Calculated properties

Crystal, Space group, Method, Result
LaRhIn, "P-62m, hexagonal", PET-OMat-S (machine-learned potential), unit cell volume (Z = 3) 212.1 Å³
ZrNi2Hg3, "P6/mmm, hexagonal", LDA, unit cell volume 106.2 Å³; number of atoms in the cell 6
MgZn2V2O8, "C2/m, monoclinic", HISS, unit cell volume 284.0 Å³; number of formula units Z 2
Sr2AgO3, "Immm, orthorhombic", r²SCANh, unit cell volume (Z = 2) 186.7 Å³; volume per atom 15.56 Å³
In2AlGaSe4, "Pm, monoclinic", AM05, unit cell volume 197.6 Å³; number of atoms in the cell 8
LiSn2N3, "Cmc21, orthorhombic", r²SCAN, unit cell volume 338.2 Å³; number of formula units Z 4
C10H8N2S, "P-1, triclinic", rVV10, unit cell volume (42 atoms) 424.0 Å³
delta1-molybdenum mononitride, -, r²SCAN, unit cell volume (Z = 1) 20.14 Å³; volume per atom 10.07 Å³
CaRu2Ge2, I4/mmm, MACE-MPA-0 (machine-learned potential), unit cell volume 188.9 Å³; number of atoms in the cell 10
DyPSe3S, "P-1, triclinic", r²SCAN+rVV10, unit cell volume (12 atoms) 317.5 Å³
Ta3Ru, "P4/mmm, tetragonal", HSE12s+SOC, unit cell volume 66.94 Å³; number of formula units Z 1
VCoIr, P63/mmc, r²SCAN, unit cell volume (6 atoms) 75.06 Å³
KCuSe, "R3m, rhombohedral", r²SCAN, "unit cell volume (hexagonal axes, 9 atoms) 231.4 Å³; volume per atom 25.71 Å³"
TaNbNi4, P-3m1, GGA-PBEsol, unit cell volume 149.8 Å³; number of atoms in the cell 12
Na2MgSn, "P63/mmc, hexagonal", optB86b-vdW, unit cell volume 219.2 Å³; number of formula units Z 2
CrTaC2, "P4/mmm, tetragonal", GGA-PBE, unit cell volume (4 atoms) 41.31 Å³